Task: estimate the r²SCAN+rVV10 result for orthorhombic UScPo$_3$ (Cmcm).
Answer: per-atom electron population of the occupied Po(6p) states 4.5 and normalized first moment of the occupied Po 6p projected density of states about E$_F$ -2.92 eV